Hf4Ti4BiAsSb2 (Amm2) by optB88-vdW => N(E) within ~0.4 eV of E$_F$ 0.694 states/eV per atom
CaPtP(001) surface (Pmc2$_1$), terminated by Ca over P by r²SCAN => vacuum work function 3.17 eV
BaGa$_2$SiSe$_6$ (P1), at 300 kelvin by r²SCAN+rVV10 => median mean free path Λ of thermal energy carriers 17 nm, median velocity of the phonons responsible for heat conduction 1.9 km/s, median lifetime of heat-carrying phonons 8.2 ps
Y2TiRh2 (C2/c) by r²SCAN => Y 4d PDOS at E$_F$ (states/eV/Y atom) 0.76, Ti 3d PDOS at E$_F$ (states/eV/Ti atom) 1.33, Rh 4d PDOS at E$_F$ (states/eV/Rh atom) 0.26
GeSi (P$\bar{6}$m2) by r²SCAN => mean phonon frequency ⟨ω⟩ for Ge atoms 190 cm-1, mean phonon frequency ⟨ω⟩ for Si atoms 337 cm-1
Sc$_2$Mg$_2$PtAuZn$_2$ (P$\bar{4}$m2) by r²SCAN => B$_0$ 97 GPa
Ba$_2$YV$_2$F$_{11}$ (P3$_2$) by r²SCAN+U => E_above_hull 83 meV atom⁻¹, volumetric mass density 4.71 g/cm^3
Sr$_6$N$_2$Te$_3$ (R$\bar{3}$c), at 300 kelvin by r²SCAN+rVV10 => ω at 50% κ$_{ph}$ accumulation 40 cm-1, ω at 90% κ$_{ph}$ accumulation 125 cm-1
Mg$_6$Pd$_5$Sn (Immm) by GGA-PBEsol => formation energy per atom -0.60 eV per atom
V$_6$CoSn (Pm$\bar{3}$) by r²SCAN + SOC => MAE per unit volume 0.38 MJ/m³, anisotropy energy E$_{ani}$ 0.26 meV per magnetic atom
Co$_2$ZnAl$_3$(110) surface (P4/mmm), 8.1 Å thick layer by r²SCAN => total magnetic moment per atom 0.27 μ_B/atom
BaSbAs (P2$_1$/m) by GGA-PBEsol => formation energy per atom -0.81 eV per atom
Ga$_2$AlPSe$_3$ (Cm) by r²SCAN => unit-cell edge length a 12.87 Å, cell length b 3.842 Å, c lattice constant 6.749 Å, volumetric mass density 4.375 g/cm^3, mean nearest-neighbor separation 2.364 Å, angle between the a and c axes of the conventional cell 98.94 degrees
AuGeTe (Pmn2$_1$) by r²SCAN+rVV10 => modulus of rigidity (G) 14.9 GPa, Young's modulus (Y) 39.6 GPa, transverse contraction ratio 0.33, volumetric mass density 8.60 g/cm^3, hydrostatic bulk modulus 32.1 GPa, universal elastic anisotropy index 1.6
bismuth selenide chloride (Pnma) by r²SCAN+rVV10 shifted to the HSE06 gap => calculated absorption threshold measured from the band-gap energy 0.05 eV, photon energy at which the direct absorption coefficient reaches 10 μm⁻¹ 3.13 eV, direct-transition absorption coefficient α(589 nm) 0.00 per μm, ideal solar cell efficiency for a 0.5 μm thick absorber with direct absorption only 10.5 %
In$_5$AlAs$_3$Sb$_3$ (P3m1) by r²SCAN => formation energy per atom -0.31 eV per atom
r-boron monosulfide (R$\bar{3}$m) by HSE => calculated direct band gap 4.27 eV
silver dinitrate (P2$_1$/c) by r²SCAN+rVV10 => total magnetic moment per atom 0.11 μ_B/atom
Ca2NiPtO6 (C2/m), (20-1) surface, ending in half a plane of Ni over 2 O, from the bulk band edges by r²SCAN => surface ionization potential 4.60 eV
MnI$_2$·2H$_2$O (C2/m) by HSE => highest Mn on-site moment magnitude within atom-centered spheres 4.18 μ_B
amorphous Si65Sc25Ta10 oxide by r²SCAN (remark: a learned potential made the glass) => ΔE$_{form}$ -3.067 eV per atom
divanadium pentoxide (Cc), C$_\text{O}$ center, 4a (0.39, 0.24, 0.61) by r²SCAN with HSE06 band edges (remark: further charges may be stable) => N$_{unpaired}$ (q = +4) 0.00, N$_{unpaired}$ (q = +3) 1
La$_2$GeI$_2$ (P$\bar{3}$m1), at 300 kelvin by r²SCAN+rVV10 => ω at 50% κ$_{ph}$ accumulation 38 cm-1, ω at 90% κ$_{ph}$ accumulation 112 cm-1
Pd$_9$MgZn$_2$ (P$\bar{3}$m1) by r²SCAN+SOC => volume 14.7 Å3/atom
BaYAgS$_3$ (Cmcm), at 300 kelvin by r²SCAN => ω at 50% κ$_{ph}$ accumulation 46 cm-1, ω at 90% κ$_{ph}$ accumulation 139 cm-1
La$_3$Rh$_2$Ge$_4$ (C2/m) by r²SCAN+DMFT at 600 K with a fixed double counting => relative DMFT spectral weight of the magnetic ions at the poorer gap edge (taken as 0 for no gap or a gap set by a wide band) 0.00 %
SrCu$_2$O$_2$ (I4$_1$/amd), V$_\text{Cu}$ center by r²SCAN with HSE06 band edges (remark: further charges may be stable) => N$_{unpaired}$ (q = 0) 1, N$_{unpaired}$ (q = -1) 0.00
La$_6$Mg$_5$Sn (Cmmm) by r²SCAN => Im ε$_{inter}$ at ħω = 0.5 eV 36, Im ε$_{inter}$ at ħω = 0.75 eV 28, Im ε$_{inter}$ at ħω = 1 eV 34, Im ε$_{inter}$ at ħω = 1.25 eV 36, Im ε$_{inter}$ at ħω = 1.5 eV 28, Im ε$_{inter}$ at ħω = 2 eV 19
Pb$_3$ZrTi$_2$O$_9$ (Pmm2) by r²SCAN => peak center of the strongest Raman line 168 cm-1, Raman peak area percent (strongest line) 15, Raman scattering efficiency of the most intense mode 600 ×10⁻⁹ per cm per sr, total Raman scattering efficiency S 4000 ×10⁻⁹ per cm per sr, average electronic contribution to the dielectric constant 5.84
Sr2PdLiAs2 (Amm2) by DFT-LDA => N(E) within ~0.4 eV of E$_F$ 0.540 states/eV per atom
Hf3CuZn2 (P4/mmm) by HSE => N(E) within ~0.2 eV of E$_F$ 0.646 states/eV per atom, Hill shear modulus 46.29 GPa, E$_{Hill}$ 123.2 GPa, C$_{11}$ 152.3 GPa, C$_{12}$ 102.8 GPa, C$_{13}$ 108.8 GPa
beta-GaSe (P63/mmc), Cl on Se's site, in the growth that favours it most by r²SCAN+rVV10 with HSE06 band edges => defect formation enthalpy with the Fermi energy at midgap 1.21 eV